Calculations on TcCs2Br2Cl4 [C2/m] with r2SCAN+rVV10 yield a magnetic moment per atom of 0.00 μ_B/atom.
Calculations on NiCsO2 [Pbca] with r2SCAN+U yield a magnetic moment per atom of 0.00 μ_B/atom.
With r2SCAN+U, we obtain for La2NiIrO6 [P-1] a magnetic moment per atom of 0.00 μ_B/atom.
Calculations on Cd5TiSc4 [P4/mmm] (+0.5% biaxial strain in the (110) plane) with r2SCAN yield a magnetic moment per atom of 0.15 μ_B/atom.
Calculations on CrVO4 [Pmn21] with r2SCAN+U yield a magnetic moment per atom of 0.50 μ_B/atom.
Calculations on Au4ZrMg3 [P4/mmm] with r2SCAN yield a magnetic moment per atom of 0.00 μ_B/atom.
Calculations on MnPtNi2N [P4/mmm] (spins 120° spiral) with PBEsol yield a magnetic moment per atom of 0.00 μ_B/atom.
Calculations on Rb4Ge9 [I4mm] with r2SCAN yield a magnetic moment per atom of 0.00 μ_B/atom.